Calculations on Cd₂Sn₂SiO₈ (space group C2/m) with DFT (PBEsol) yield a volume of the unit cell of 336.0 Å³ and a number of atoms in the cell of 26.
With MACE-MPA-0 (machine-learned potential), we obtain for LuScMn₂Ru₂Ge₄ (space group C222) a unit-cell volume of 335.7 Å³ and a number of formula units Z of 2.
Calculations on BP (space group P42/mnm) with r²SCAN-L yield a unit cell volume of 98.57 Å³, a number of formula units Z of 4 and a volume per atom of 12.32 Å³.
With hybrid DFT (HSE06), we obtain for MoB₂O₆ (space group C2) a unit-cell volume of 1150 Å³ and a number of atoms in the cell of 72.
With DFT (r2SCAN), we obtain for Sb₄(AsO₄)₃(PO₄) (space group P2₁/m) a unit cell volume of 716.6 Å³ and a number of atoms in the cell of 48.
With DFT-LDA, we obtain for PbTiNAs (space group P3m1) a conventional cell volume of 73.69 Å³ and a number of atoms in the cell of 4.
Calculations on vacancy-ordered double perovskite Cs2PtCl6 (space group Fm-3m) with DFT (PBE) yield a unit-cell volume of 1201 Å³ and a number of formula units Z of 4.
With DFT (r2SCAN), we obtain for Co2PS3 (space group P21) a cell volume (12 atoms) of 163.0 Å³.
With hybrid DFT (HSE06), we obtain for MgLa2Cu3Al4 (space group P-4m2) a unit cell volume (Z = 1) of 201.3 Å³.
Calculations on LaW₂O₆ (space group P4/mmm) with DFT (r2SCAN) yield a unit-cell volume of 120.4 Å³, a number of atoms in the cell of 9 and a volume per atom of 13.38 Å³.
With DFT (r2SCAN), we obtain for Ti₅Ta₃Al₂B₈C₂ (space group P6₃/mmc) a volume of the unit cell (Z = 2) of 429.2 Å³.
Calculations on L10 PdFe (space group P4/mmm) with DFT (PBE) yield a volume of the unit cell (2 atoms) of 27.66 Å³.
Calculations on Sr₂TiSnO₆ (space group I4/m) with DFT (PBE) yield a unit cell volume (20 atoms) of 259.6 Å³.
With DFT (PBEsol), we obtain for fluorite-type AuIn₂ a unit cell volume of 279.6 Å³ and a number of formula units Z of 4.
Calculations on Hf₄PtSi₅ (space group C2/m) with DFT (r2SCAN) yield a cell volume (20 atoms) of 324.8 Å³ and a volume per atom of 16.24 Å³.
With PBE+D3(BJ), we obtain for ZrSeTe (space group R3m) a unit cell volume (hexagonal axes) of 241.2 Å³, a number of formula units Z of 3 and a volume per atom of 26.80 Å³.